At the MACE-MPA-0+D3(BJ) (machine-learned potential) level, SrSnO₃ (strontium tin oxide) (No. 167) shows a cell volume (hexagonal axes, Z = 6) of 404.4 Å³.

According to r2SCAN, Au₄Ag₂Li₃ (No. 12) has a cell volume (18 atoms) of 293.1 Å³.

According to PBEsol, Gd2S3-type yttrium sesquioxide has a unit-cell volume (Z = 4) of 250.5 Å³.

At the r2SCAN level, VFe₄Co (No. 123) shows a unit cell volume (6 atoms) of 71.10 Å³ and a volume per atom of 11.85 Å³.

At the r2SCAN+U level, spinel CoCr2O4 (Fd-3m) shows a volume of the unit cell (Z = 8) of 582.4 Å³.

At the rVV10 level, Si₂STeSe₂ (No. 8) shows a unit cell volume of 353.0 Å³ and a number of formula units Z of 2.

According to AM05, TaW2Mo (Imm2) has a unit cell volume (8 atoms) of 127.9 Å³.

According to LDA, Mo4S5Te3 (Pm) has a cell volume V of 238.8 Å³ and a number of atoms in the cell of 12.

At the r2SCAN level, SrAgCrTe₃ (No. 11) shows a conventional cell volume of 335.7 Å³ and a number of formula units Z of 2.

At the r2SCAN level, chalcopyrite magnesium germanium diphosphide shows a unit cell volume (16 atoms) of 352.8 Å³.

At the PBEsol+U level, wurtzite zinc monoselenide shows a volume of the conventional unit cell of 90.07 Å³ and a number of atoms in the cell of 4.

At the r2SCAN level, Mg2Zr3TiC2 (R3m) shows a unit cell volume (hexagonal axes) of 432.5 Å³ and a number of formula units Z of 3.

According to r2SCAN, Cs2PdIrO6 (P-3m1) has a volume of the conventional unit cell (10 atoms) of 185.4 Å³.

According to optB88-vdW, BaAuZnIn (No. 160) has a cell volume V (hexagonal axes) of 335.6 Å³ and a number of atoms in the cell of 12.

At the r2SCAN+U level, Cu₉Co₃B₈O₂₄ (No. 1) shows a cell volume V of 440.9 Å³ and a number of atoms in the cell of 44.

According to SevenNet-0 (machine-learned potential), Sr₂CdO₃ (No. 164) has a volume of the conventional unit cell of 96.96 Å³ and a number of formula units Z of 1.

At the r2SCAN+rVV10 level, YScSb₂ (No. 166) shows a unit-cell volume (hexagonal axes, 12 atoms) of 327.7 Å³.

According to PET-OMat-S+D3(BJ) (machine-learned potential), C₁₀H₆Se₂ (No. 2) has a unit-cell volume of 423.2 Å³, a number of formula units Z of 2 and a volume per atom of 11.75 Å³.

At the r2SCAN level, CrMoPt₂Ni₁₂ (No. 65) shows a unit-cell volume of 372.7 Å³ and a number of formula units Z of 2.

At the HSE06+D3 level, Se₂O₅ (diselenium pentoxide) (No. 14) shows a conventional cell volume of 424.8 Å³, a number of formula units Z of 4 and a volume per atom of 15.17 Å³.

According to r2SCAN, CaScLiS₃ (No. 12) has a conventional cell volume of 466.4 Å³ and a number of formula units Z of 4.

At the LDA level, BaCaSnBiO₆ (No. 216) shows a conventional cell volume of 574.7 Å³ and a number of formula units Z of 4.

At the PBEsol level, Ta3Ga (Cmcm) shows a unit-cell volume (Z = 4) of 270.1 Å³.

According to HSEsol, CoSnCl₄F₂ (No. 2) has a unit cell volume (Z = 1) of 162.4 Å³ and a volume per atom of 20.30 Å³.